Calculated properties

## Zn2AgBO4 in I-42m, tetragonal
r²SCAN+rVV10 results
unit cell volume (16 atoms): 164.3 Å³

## HfSc2O in Cmmm, orthorhombic
BEEF-vdW results
unit cell volume: 139.5 Å³
number of formula units Z: 2

## Ti3Si2Ge4 in C2, monoclinic
HSE06 results
unit cell volume: 270.5 Å³
number of formula units Z: 2

## AlYSeO6 in P312, trigonal
r²SCAN results
cell volume: 99.45 Å³
number of formula units Z: 1

## GaB3Sb3As in Pmm2, orthorhombic
LAK results
unit cell volume (8 atoms): 161.1 Å³

## NiK2S2O6 in R-3m, rhombohedral
PBE+U results
volume of the unit cell (hexagonal axes, Z = 3): 462.3 Å³
volume per atom: 14.01 Å³

## PbNiLu in P-62m, hexagonal
r²SCAN results
unit-cell volume: 177.9 Å³
number of formula units Z: 3
volume per atom: 19.77 Å³

## AlGaSrTe4 in I222, orthorhombic
r²SCAN+rVV10 results
cell volume: 459.2 Å³
number of formula units Z: 2

## Zn5SSe4 in I-4, tetragonal
r²SCAN results
conventional cell volume: 438.4 Å³
number of formula units Z: 2
volume per atom: 21.92 Å³

## In2ScAl5N8 in Cm
LDA results
conventional cell volume (32 atoms): 376.7 Å³
volume per atom: 11.77 Å³

## Nd3Te4 in I-43d, cubic
r²SCAN-L results
cell volume V: 873.6 Å³
number of formula units Z: 4
volume per atom: 31.20 Å³

## ordered Sn0.5Ge0.5O2 in P21/c, monoclinic
vdW-DF2 results
cell volume V: 145.9 Å³
number of atoms in the cell: 12

## AlZn8Mg7OF31 in Cmm2, orthorhombic
r²SCAN+rVV10 results
unit cell volume: 1053 Å³
number of atoms in the cell: 96

## hawleyite (cadmium sulfide)
revPBE+D3(BJ) results
unit cell volume: 199.5 Å³
number of formula units Z: 4

## PtNiPd4Co2 in Pm, monoclinic
PET-OMat-S (machine-learned potential) results
cell volume: 110.9 Å³
number of formula units Z: 1

## NbNi3 in Pmmn
PET-OMat-S (machine-learned potential) results
unit cell volume (8 atoms): 98.88 Å³

## tantalum nitride (TaN) in P63/mmc, hexagonal
HSE12s results
cell volume V (4 atoms): 41.71 Å³

## Zr5Ta2 in I4/mmm, tetragonal
PET-MAD-S 1.6 (machine-learned potential) results
volume of the conventional unit cell: 306.7 Å³
number of formula units Z: 2

## Ti2WHfSi4 in Pm, monoclinic
PET-OMat-S (machine-learned potential) results
cell volume: 121.4 Å³
number of atoms in the cell: 8

## BiSc3S2 in Immm, orthorhombic
r²SCAN results
unit cell volume: 250.9 Å³
number of formula units Z: 2

## RhSbS3 in Pnma, orthorhombic
vdW-DF3-opt2 results
conventional cell volume: 390.8 Å³
number of atoms in the cell: 20

## Al2LiO4H in P-3m1, trigonal
r²SCAN results
volume of the conventional unit cell: 62.40 Å³
number of formula units Z: 1

## SbNb2AsO10 in Pm, monoclinic
r²SCAN results
unit cell volume: 181.4 Å³
number of atoms in the cell: 14

## AlSc2YN4 in I-4m2, tetragonal
GGA-PBEsol results
volume of the unit cell: 183.8 Å³
number of formula units Z: 2